- cubic SnTh3 [Pm-3m, cubic]: r²SCAN total moment μ_tot 0.00 μB per formula unit
- Na3BiZnS4 [R3m]: r²SCAN total moment μ_tot 0.00 μB per formula unit
- trigonal PtReSe2Te2 [P-3m1, trigonal]: rVV10 (remark: another spin order may be lower) total moment μ_tot 1.06 μB per formula unit
- KLiTe [P4/nmm]: HSE06 total moment μ_tot 0.00 μB per formula unit
- orthorhombic Ga3La2Rh4 [Cmce, orthorhombic]: r²SCAN total moment μ_tot 0.00 μB per formula unit
- CsInWO4BrCl [Cmce]: HSE06 total moment μ_tot 0.00 μB per formula unit
- cubic Ba2MnO6Sr [Fm-3m, cubic]: OFR2 (remark: another spin order may be lower) total moment μ_tot 1.01 μB per formula unit
- VNiPd [Pmmm]: r²SCAN total moment μ_tot 0.00 μB per formula unit